First-principles data

Calculations on montroydite (mercury oxide) with PET-MAD-S 1.6+D3(BJ) (machine-learned potential) yield an energy relative to the P3221 structure of -1.43 meV/atom.